{"formula": "MnS2", "sg": "No. 42", "xc": "vdW-DF-cx", "remark": "another spin order may be lower", "total magnetic moment [μB per formula unit]": 1.03}
{"formula": "TaMnFe4", "sg": "P-6m2", "xc": "r2SCAN meta-GGA", "remark": "another spin order may be lower", "total magnetic moment [μB per formula unit]": 11.52}
{"formula": "Co5Ir", "sg": "No. 12", "xc": "rVV10", "total magnetic moment [μB per formula unit]": 7.74}
{"formula": "La3MnInS7", "sg": "P63", "xc": "r2SCAN meta-GGA", "remark": "not the ground state", "total magnetic moment [μB per formula unit]": 5.00}
{"formula": "TaMn2Al", "sg": "No. 225", "xc": "DFT-LDA", "total magnetic moment [μB per formula unit]": 1.97}
{"formula": "CrGa2Se4", "sg": "No. 164", "xc": "r2SCAN+rVV10", "total magnetic moment [μB per formula unit]": 3.86}
{"formula": "ν-NdBO3", "xc": "r2SCAN+rVV10", "remark": "4f moments left out", "total magnetic moment [μB per formula unit]": 0.00}
{"formula": "AlRuO4", "sg": "No. 109", "xc": "HSE06 hybrid DFT", "total magnetic moment [μB per formula unit]": 0.00}
{"formula": "HfNb3Mn4Fe2Si2", "sg": "No. 8", "xc": "r2SCAN meta-GGA", "total magnetic moment [μB per formula unit]": 0.11}
{"formula": "Pb2HfRuO6", "sg": "I4/m", "xc": "DFT (PBEsol)", "remark": "another spin order may be lower", "total magnetic moment [μB per formula unit]": 2.0}
{"formula": "CaCd2NpO6", "sg": "R3", "xc": "r2SCAN meta-GGA", "total magnetic moment [μB per formula unit]": 1.0}
{"formula": "LaCuSi", "sg": "No. 194", "xc": "r2SCAN meta-GGA", "total magnetic moment [μB per formula unit]": 0.00}
{"formula": "ScCO3(OH)", "sg": "No. 2", "xc": "r2SCAN+D4", "total magnetic moment [μB per formula unit]": 0.00}
{"formula": "Co7AuAs16O48", "sg": "No. 12", "xc": "r2SCAN+U", "remark": "the magnetic order is undecided", "total magnetic moment [μB per formula unit]": 2.00}
{"formula": "CrCo3Rh5", "sg": "No. 44", "xc": "r2SCAN meta-GGA", "remark": "doubtful: the cells may be in different spin or electronic states, so their differences needn't come from the stated change; another spin order may be lower", "total magnetic moment [μB per formula unit]": 9.03}
{"formula": "Co4Pd5Ni4", "sg": "No. 87", "xc": "DFT (PBEsol)", "remark": "another spin order may be lower", "total magnetic moment [μB per formula unit]": 11.69}
{"formula": "MnFeCo3Ni3", "sg": "No. 12", "xc": "r2SCAN meta-GGA", "remark": "another spin order may be lower", "total magnetic moment [μB per formula unit]": 13.87}
{"formula": "HgGaSbTe", "sg": "No. 31", "xc": "r2SCAN meta-GGA", "total magnetic moment [μB per formula unit]": 0.00}
{"formula": "Ga5C", "sg": "No. 12", "xc": "r2SCAN meta-GGA", "total magnetic moment [μB per formula unit]": 0.00}
{"formula": "LiMoO2", "sg": "C2/c", "xc": "r2SCAN meta-GGA", "total magnetic moment [μB per formula unit]": 0.00}
{"formula": "Ca2AlAsO6", "sg": "P21/c", "xc": "r2SCAN meta-GGA", "total magnetic moment [μB per formula unit]": 0.00}
{"formula": "MnFe3Au8Zn4", "sg": "No. 221", "xc": "DFT (PBEsol)", "remark": "another spin order may be lower", "total magnetic moment [μB per formula unit]": 12.55}
{"formula": "Ni4Ag3", "sg": "I4/mmm", "xc": "HSE06 hybrid DFT", "remark": "another spin order may be lower", "total magnetic moment [μB per formula unit]": 2.88}
{"formula": "NbMo2Ga", "sg": "P42/mmc", "xc": "r2SCAN meta-GGA", "total magnetic moment [μB per formula unit]": 0.00}